{"formula": "Ga2BN2P", "sg": "Imm2", "xc": "DFT (PBEsol)", "unit cell volume [Å³]": 138.4, "number of atoms in the cell": 12}
{"formula": "Ti3PtZn2 intermetallic", "sg": "P-3m1", "xc": "optB86b-vdW", "volume of the conventional unit cell [Å³]": 92.16, "number of formula units Z": 1}
{"formula": "CsLi3Ta4S12", "sg": "Im-3", "xc": "DFT (r2SCAN)", "unit cell volume [Å³]": 797.8, "number of formula units Z": 2}
{"formula": "niobium gallium nitride Nb2GaN", "sg": "P6_3/mmc", "xc": "PET-OMAD-S (machine-learned potential)", "unit-cell volume (Z = 2) [Å³]": 110.2, "volume per atom [Å³]": 13.78}